{"compound": "Ta2N3", "space_group": "P21/m", "system": "(101) surface", "method": "r²SCAN", "surface energy σ [J/m^2]": 1.84}
{"compound": "Be2Sn3Se3S3Cl4", "space_group": "P-1", "system": "(101) surface", "method": "r²SCAN", "surface energy σ [J/m^2]": 0.13}
{"compound": "SnTaTi2", "space_group": "Fm-3m", "system": "(110)-oriented surface", "method": "r²SCAN", "surface energy σ [J/m^2]": 1.81}
{"compound": "CdSrK2Sb2", "space_group": "Pmc21", "system": "(010)-oriented surface", "method": "r2SCAN+rVV10", "surface energy σ [J/m^2]": 0.34}
{"compound": "Nb2LiNaSe4", "space_group": "P-3m1", "system": "(10-10)-oriented surface, film thickness 6.1 Å", "method": "GGA-PBEsol", "surface energy σ [J/m^2]": 1.15}
{"compound": "In2BiO2F5", "space_group": "Pnma", "system": "(031)-oriented surface", "method": "r2SCAN+rVV10", "surface energy σ [J/m^2]": 0.84}
{"compound": "NiRhY4", "space_group": "C2/c", "system": "(110)-oriented surface, film thickness 12.4 Å", "method": "GGA-PBEsol", "surface energy σ [J/m^2]": 1.09}
{"compound": "BiRhSr", "space_group": "P21/m", "system": "(010)-oriented surface, film thickness 4.5 Å", "method": "optB88-vdW", "remark": "doubtful: it includes the strain energy of another functional's geometry", "surface energy σ [J/m^2]": 0.91}
{"compound": "AlIr4Fe2Mg", "space_group": "I41/amd", "system": "(101)-oriented surface", "method": "r²SCAN", "surface energy σ [J/m^2]": 2.60}
{"compound": "NaGaAs", "space_group": "C2/m", "system": "(001) surface, 21.3 Å film", "method": "vdW-DF-C09", "remark": "doubtful: it includes the strain energy of another functional's geometry", "surface energy σ [J/m^2]": 0.34}
{"compound": "CaTe2", "space_group": "Pnnm", "system": "(121)-oriented surface", "method": "r²SCAN", "remark": "perhaps lowered by a distortion", "surface energy σ [J/m^2]": 0.40}
{"compound": "ZnTlCsSiTe4", "space_group": "C2/c", "system": "(010)-oriented surface", "method": "r²SCAN", "surface energy σ [J/m^2]": 0.02}
{"compound": "MgZrZn3", "space_group": "Cmcm", "system": "(010) surface, ending in Mg over Zn", "method": "r²SCAN", "surface energy σ [J/m^2]": 0.78}
{"compound": "CsNaHgTe2", "space_group": "I-4m2", "system": "(100) surface, 11.9 Å film", "method": "r²SCAN", "surface energy σ [J/m^2]": 0.28}
{"compound": "Ga4V2Ca", "space_group": "I4/mmm", "system": "(101)-oriented surface, film thickness 12.1 Å", "method": "GGA-PBEsol", "surface energy σ [J/m^2]": 1.55}
{"compound": "Th2CsAs2P", "space_group": "P3m1", "system": "(0001)-oriented surface", "method": "r2SCAN+rVV10", "surface energy σ [J/m^2]": 0.51}
{"compound": "SmIr3B2", "space_group": "P6/mmm", "system": "(0001) surface, ending in half a plane of SmB2 over 3 Ir", "method": "r²SCAN", "surface energy σ [J/m^2]": 2.17}
{"compound": "RhSc7O12", "space_group": "C2/c", "system": "(11-1)-oriented surface", "method": "r²SCAN", "surface energy σ [J/m^2]": 1.22}
{"compound": "hexagonal Laves phase Al2Zr", "system": "(0001)-oriented surface", "method": "r²SCAN", "surface energy σ [J/m^2]": 1.67}
{"compound": "RhMo2Ta3", "space_group": "Cmmm", "system": "(010)-oriented surface, film thickness 6.7 Å", "method": "r²SCAN", "surface energy σ [J/m^2]": 3.34}
{"compound": "PtCs2C2", "space_group": "P-3m1", "system": "(10-10)-oriented surface", "method": "r²SCAN", "surface energy σ [J/m^2]": 0.23}
{"compound": "HgSbP", "space_group": "P3m1", "system": "(11-20)-oriented surface, film thickness 9.6 Å", "method": "GGA-PBEsol", "surface energy σ [J/m^2]": 0.40}
{"compound": "CuLaSrS3", "space_group": "Pnma", "system": "(012)-oriented surface", "method": "r²SCAN", "surface energy σ [J/m^2]": 0.65}
{"compound": "CaFe2P2", "space_group": "I4/mmm", "system": "(001) surface, ending in half a plane of Ca over P", "method": "r²SCAN", "surface energy σ [J/m^2]": 0.81}